Formula & Symmetry & Method & Remark & Result \\
\hline
amorphous B58Ge18Si18Zn6 oxide & - & r2SCAN+rVV10 & a learned potential made the glass; the cells have voids & harmonic specific heat at 500 K 0.912 J/(g K); harmonic specific heat at 600 K 0.979 J/(g K) \\
BaCu3Si & No. 129 & r2SCAN & - & stiffness matrix element C11 90.2 GPa; stiffness matrix element C12 64.3 GPa; stiffness matrix element C13 54.7 GPa; stiffness matrix element C33 79.2 GPa; stiffness matrix element C44 41.0 GPa; stiffness matrix element C66 46.6 GPa \\
a-Co61B20Ti19 & - & r2SCAN & a learned potential made the glass; this method failed its lab check & lattice component of the thermal conductivity at 300 K 0.85 W/(m·K) \\
AlClI2 & No. 1 & r2SCAN+D4 & doubtful: it includes the strain energy of another functional's geometry & E_f -1.21 eV per atom \\